We ran DFT-r2SCAN on monoclinic AgHg$_{3}$Te$_{3}$I (space group Cm) and found that its conventional cell volume (Z = 4) is 1146 Å³.
We ran DFT-PBEsol on anti-NiAs-type niobium nitride and found that its conventional cell volume (Z = 2) is 41.75 Å³.
When orthorhombic In$_{2}$GaP$_{2}$As (space group Imm2) is calculated with WC, the conventional cell volume (12 atoms) is 294.1 Å³.
We ran MACE-MPA-0 (machine-learned potential) on monoclinic ZrPtGe$_{2}$Si$_{2}$ (space group C2) and found that its conventional cell volume (Z = 2) is 200.1 Å³.
We ran DFT-r2SCAN on orthorhombic InBF$_{4}$ (indium(I) tetrafluoroborate) (space group Pnma) and found that its conventional cell volume (24 atoms) is 369.8 Å³.
We ran DFT-r2SCAN on rhombohedral Ta$_{2}$V$_{3}$W (space group R$\bar{3}$m) and found that its conventional cell volume (hexagonal axes, Z = 3) is 278.8 Å³.
When L21 TiCo$_{2}$Al is calculated with DFT (LDA), the conventional cell volume (16 atoms) is 185.1 Å³ and the volume per atom is 11.57 Å³.
When geversite (platinum diantimonide) is calculated with DFT-PBE, the conventional cell volume (Z = 4) is 280.2 Å³.